Calculated properties

## La2Ni3IrSi4 [P4mm, tetragonal]
r2SCAN results
reflectance (450 nm): 41 %
reflectance (550 nm): 48 %
reflectance (633 nm): 49 %
reflectance (650 nm): 50 %